Computed values

At the r²SCAN level, ScGe3Te in P-3m1 (temperature: 1100, phases: both) shows a ΔH_fus at 1100 K (AIMD) of 128.5 kJ/mol, a liquid density at 1100 K from ab initio molecular dynamics of 4.89 g cm⁻³, a g(E_F) of the melt at T = 1100 K from ab initio MD of 0.41 per eV and atom and a volume of the crystal at 1100 K from ab initio molecular dynamics of 26.87 A^3/atom.

According to PBEsol+DMFT, Nb1 S1 Ti1 in P4/nmm, No. 129 has a Sommerfeld coefficient γ of 4.743 mJ/(mol K²).

At the r²SCAN level, Ca3 Ni8 Sn1 in R3m, No. 160 shows an energy above the hull (EAH) of 93 meV/atom, an atomisation energy per atom of 4.03 eV atom⁻¹, a total DOS at the Fermi energy of 0.72 per eV per atom, a Sommerfeld constant without mass enhancement of 20.4 mJ/(mol K²), a volumetric mass density of 6.72 g cm⁻³ and a ΔE_f with SOC of -0.138 eV atom⁻¹.

As measured, MnAl6 (Cmcm) has a density of 3.31 g/cm³ (X-ray density, X-ray diffraction). According to r²SCAN, orthorhombic MnAl₆ has a 300 K volume of 15.46 A^3/atom, a density at 300 K of 3.33 g cm⁻³, a bulk modulus without zero-point or thermal effects of 90 GPa, a bulk modulus of elasticity at 0 K of 88 GPa, a bulk modulus of elasticity at 300 K of 85 GPa and a heat capacity at constant pressure (T = 300 K) of 159.6 J/(mol K).

According to PBEsol, CaMgSi in P4/nmm has an entropy at 298.15 K of 84.96 J/(mol K).

According to r²SCAN, LaPt2GaAl in P4/nmm has an energy above the hull (EAH) of 6 meV/atom, an atomisation energy per atom of 5.48 eV atom⁻¹, a total DOS at the Fermi energy of 0.85 per eV per atom, a Sommerfeld constant without mass enhancement of 9.95 mJ/(mol K²), a volumetric mass density of 10.68 g cm⁻³ and a ΔE_f with SOC of -1.124 eV atom⁻¹.

According to r²SCAN, Ag1 Pt3 Zn6 in P2₁/m, No. 11 has an energy above the hull (EAH) of 67 meV/atom, an atomisation energy per atom of 3.27 eV atom⁻¹, a total DOS at the Fermi energy of 0.29 per eV per atom, a Sommerfeld constant without mass enhancement of 6.7 mJ/(mol K²), a volumetric mass density of 12.49 g cm⁻³ and a ΔE_f with SOC of -0.372 eV atom⁻¹.

At the r²SCAN level, Sc3Hf5P8 in R-3m shows an energy above the hull (EAH) of 20 meV/atom, an atomisation energy per atom of 5.96 eV atom⁻¹, a total DOS at the Fermi energy of 0.36 per eV per atom, a Sommerfeld constant without mass enhancement of 13.4 mJ/(mol K²), a volumetric mass density of 7.31 g cm⁻³ and a ΔE_f with SOC of -1.524 eV atom⁻¹.

According to r²SCAN, CdCN2 in C2/m has a mean linear expansion coefficient α at 300 K of 9.610 10⁻⁶/K, a mode-averaged Grüneisen parameter at T = 300 K of 1.220, a constant-pressure heat capacity at 300 K of 70.00 J/(mol K) and an entropy at 298.15 K of 83.20 J/(mol K).

At the r²SCAN level, Ga8 Rh3 Yb3 in Immm, No. 71 shows an energy above the hull (EAH) of 42 meV/atom, an atomisation energy per atom of 3.92 eV atom⁻¹, a total DOS at the Fermi energy of 0.71 per eV per atom, a Sommerfeld constant without mass enhancement of 23.5 mJ/(mol K²), a volumetric mass density of 9.25 g cm⁻³ and a ΔE_f with SOC of -0.710 eV atom⁻¹.

At the r²SCAN level, AgBF₄ (silver fluoroborate) in Pnma, No. 62 shows an isochoric molar heat capacity at 50 K of 44.4 J/(mol K), an isochoric molar heat capacity at 100 K of 67.2 J/(mol K), an isochoric molar heat capacity at 200 K of 92.4 J/(mol K), an isochoric molar heat capacity at 298 K of 108.6 J/(mol K), an isochoric molar heat capacity at 600 K of 133.2 J/(mol K) and an isochoric molar heat capacity at 1000 K of 142.8 J/(mol K).

According to r2SCAN+rVV10, La8 P4 S3 in C2/m, No. 12 has an energy above the hull (EAH) of 34 meV/atom, an atomisation energy per atom of 5.79 eV atom⁻¹, a total DOS at the Fermi energy of 0.51 per eV per atom, a Sommerfeld constant without mass enhancement of 18.1 mJ/(mol K²) and a volumetric mass density of 5.25 g cm⁻³.

According to r²SCAN, B4 Mo1 U1 in Cmmm, No. 65 has an energy above the hull (EAH) of 4 meV/atom, a total DOS at the Fermi energy of 0.44 per eV per atom, a Sommerfeld constant without mass enhancement of 6.24 mJ/(mol K²), a volumetric mass density of 9.89 g cm⁻³ and a ΔE_f with SOC of -0.598 eV atom⁻¹.

According to r²SCAN, Al1 Ga6 Mg1 in P4/mmm, No. 123 has an energy above the hull (EAH) of 84 meV/atom, an atomisation energy per atom of 2.77 eV atom⁻¹, a total DOS at the Fermi energy of 0.33 per eV per atom, a Sommerfeld constant without mass enhancement of 6.24 mJ/(mol K²) and a volumetric mass density of 5.14 g cm⁻³.

According to r²SCAN, Ca1 Mg1 Sr1 in I4mm, No. 107 has an energy above the hull (EAH) of 41 meV/atom, an atomisation energy per atom of 1.89 eV atom⁻¹, a total DOS at the Fermi energy of 1.18 per eV per atom, a Sommerfeld constant without mass enhancement of 8.34 mJ/(mol K²) and a volumetric mass density of 2.14 g cm⁻³.

At the r²SCAN level, Cu1 Ga1 La3 in P2₁/m, No. 11 shows an energy above the hull (EAH) of 71 meV/atom, an atomisation energy per atom of 4.00 eV atom⁻¹, a total DOS at the Fermi energy of 0.80 per eV per atom, a Sommerfeld constant without mass enhancement of 9.45 mJ/(mol K²) and a volumetric mass density of 6.48 g cm⁻³.

At the PBEsol+DMFT level, MnFe2Ni in P4/mmm shows a Sommerfeld coefficient γ of 40.04 mJ/(mol K²).

According to r²SCAN, Co2 Cr3 N1 in P4₁32, No. 213 has an energy above the hull (EAH) of 152 meV/atom, an atomisation energy per atom of 4.25 eV atom⁻¹, a total DOS at the Fermi energy of 0.46 per eV per atom, a Sommerfeld constant without mass enhancement of 6.54 mJ/(mol K²) and a volumetric mass density of 7.34 g cm⁻³.

At the r²SCAN level, ordered Sr₀.₅Ca₀.₅Cu in Amm2, No. 38 shows an energy above the hull (EAH) of 32 meV/atom, an atomisation energy per atom of 2.98 eV atom⁻¹, a total DOS at the Fermi energy of 0.56 per eV per atom, a Sommerfeld constant without mass enhancement of 2.64 mJ/(mol K²) and a volumetric mass density of 4.07 g cm⁻³.

According to PET-OMAD-S (machine-learned potential), CaTlN in P4/nmm has a lowest zone-center optical phonon frequency (negative if imaginary) of 80.60 cm-1, a mean linear expansion coefficient α at 300 K of 14.67 10⁻⁶/K, a mode-averaged Grüneisen parameter at T = 300 K of 1.476, a constant-pressure heat capacity at 300 K of 68.70 J/(mol K) and an entropy at 298.15 K of 98.97 J/(mol K).

According to PBEsol+DMFT, Ca1 Mn1 P2 Ru1 in F222, No. 22 has a Sommerfeld coefficient γ of 17.750 mJ/(mol K²).

According to r2SCAN+rVV10, non-crystalline Si–Te (48 at.% Si and 52 at.% Te) (remark: a learned potential made the glass) has a vibrational entropy (300 K) of 4.34 k_B per atom and a ZPE of 37.3 meV/atom.

At the r²SCAN level, HfCuSi2 in P4/nmm shows an energy above the hull (EAH) of 8 meV/atom, an atomisation energy per atom of 5.37 eV atom⁻¹, a total DOS at the Fermi energy of 0.34 per eV per atom, a Sommerfeld constant without mass enhancement of 3.24 mJ/(mol K²), a volumetric mass density of 8.22 g cm⁻³ and a ΔE_f with SOC of -0.474 eV atom⁻¹.

At the r²SCAN level, Bi2 Mg1 O6 Zr1 in R3, No. 146 shows an isochoric molar heat capacity at 50 K of 43 J/(mol K), an isochoric molar heat capacity at 100 K of 94 J/(mol K), an isochoric molar heat capacity at 200 K of 169 J/(mol K), an isochoric molar heat capacity at 298 K of 204 J/(mol K), an isochoric molar heat capacity at 600 K of 236 J/(mol K) and an isochoric molar heat capacity at 1000 K of 244 J/(mol K).